First-principles data

CdFeF$_{4}$ (I4$_{1}$/amd) was studied in r2SCAN, where its volume of the unit cell equals 284.9 Å³ and its number of atoms in the cell equals 24.

SrAl$_{2}$Si$_{2}$ (P$\bar{3}$m1) was studied in PBE, where its volume of the unit cell equals 114.2 Å³, its number of formula units Z equals 1 and its volume per atom equals 22.84 Å³.

Within PBE, BaTe$_{2}$ (Pa$\bar{3}$) is found to have a volume of the unit cell (12 atoms) of 571.4 Å³ and a volume per atom of 47.62 Å³.

Within PBEsol, Li$_{2}$TaNbO$_{6}$ (P4/m) is found to have a volume of the unit cell (10 atoms) of 112.7 Å³.

Within HSE06, SrBiF$_{5}$ (Immm) is found to have a volume of the unit cell of 299.3 Å³, a number of atoms in the cell of 14 and a volume per atom of 21.38 Å³.

Sn2In2STe4 (P-3m1) was studied in rev-vdW-DF2, where its volume of the unit cell (9 atoms) equals 271.2 Å³ and its volume per atom equals 30.14 Å³.

Within LDA, AlGaAsSb (Cc) is found to have a volume of the unit cell (16 atoms) of 400.5 Å³.

Within r2SCAN, Au$_{5}$Ge$_{3}$F (P$\bar{6}$2m) is found to have a volume of the unit cell of 155.4 Å³, a number of atoms in the cell of 9 and a volume per atom of 17.27 Å³.